Formula, Symmetry, Method, "Line resistivity at 8 nm linewidth and 300 K (square cross-section, r2SCAN) [uOhm cm]"
MgRu2Ir3, P4mm, DFT-r2SCAN, 17.0
Ti4PdB6, P-6m2, DFT-r2SCAN, 60.2